Compound, Symmetry, Method, Result
PtCd4, Im-3m, r2SCAN, unit cell volume 241.5 Å³; number of atoms in the cell 10; volume per atom 24.15 Å³
Pt, Fm-3m, r2SCAN, conventional cell volume (4 atoms) 61.32 Å³
Mn3AlC, Pm-3m, PBEsol, conventional cell volume 53.12 Å³; number of atoms in the cell 5
B2 cobalt aluminide, -, AM05, volume of the unit cell 22.55 Å³; number of formula units Z 1; volume per atom 11.28 Å³
LiBeH2(BH4), P1, PBE, volume of the conventional unit cell 111.2 Å³; number of atoms in the cell 9; volume per atom 12.36 Å³
cubic potassium hexafluorosilicate, -, PET-OMat-S (machine-learned potential), unit cell volume (Z = 4) 563.4 Å³
Hf2RuSi2, Immm, r2SCAN, unit cell volume 162.1 Å³; number of atoms in the cell 10
CoMn, P3m1, PBEsol, volume of the conventional unit cell 40.76 Å³; number of atoms in the cell 4; volume per atom 10.19 Å³
Co3CuNi4, P4/mmm, PBEsol, cell volume V (8 atoms) 83.94 Å³
calcium telluride, F-43m, PBEsol, unit cell volume 345.3 Å³; number of formula units Z 4
Fe10SnPb, C2/m, PBEsol, cell volume 301.2 Å³; number of formula units Z 2; volume per atom 12.55 Å³
ordered Cd0.25Zn0.75Se0.25S0.5Te0.25, Pmm2, PET-OMat-S (machine-learned potential), conventional cell volume (8 atoms) 197.9 Å³; volume per atom 24.73 Å³
ordered Al0.25In0.75O, Amm2, HSE06, volume of the unit cell (16 atoms) 267.8 Å³
LaZnSi, I-4m2, PBEsol, unit cell volume 258.6 Å³; number of formula units Z 4
CsCaHClF, Pmmm, revTPSS, volume of the unit cell (5 atoms) 121.7 Å³
Mg2SnSiN4, I-4, PET-OMat-S+D3(BJ) (machine-learned potential), unit cell volume (16 atoms) 195.3 Å³; volume per atom 12.21 Å³
Al5GaAs6, P31m, GFN1-xTB (tight binding), volume of the conventional unit cell (12 atoms) 264.5 Å³
B2AsSb, R3m, PET-OMat-S (machine-learned potential), "unit cell volume (hexagonal axes, 12 atoms) 194.6 Å³"
ordered In0.5Al0.5TeI0.5Cl0.5, P3m1, r2SCAN+rVV10, unit cell volume 211.9 Å³; number of atoms in the cell 6
Zr3Ti3Ge2Si, P-62m, r2SCAN, volume of the unit cell 161.5 Å³; number of atoms in the cell 9
PbGeSi14, P-42m, GFN1-xTB (tight binding), unit cell volume (16 atoms) 370.0 Å³
GaAl3N4, P3m1, CHGNet 0.3.0 (machine-learned potential), cell volume V 87.01 Å³; number of formula units Z 1; volume per atom 10.88 Å³
InWO3, P-1, r2SCAN+rVV10, unit cell volume 402.3 Å³; number of formula units Z 6; volume per atom 13.41 Å³
Tl3AcAs2O6, P-3m1, r2SCAN, conventional cell volume 240.1 Å³; number of atoms in the cell 12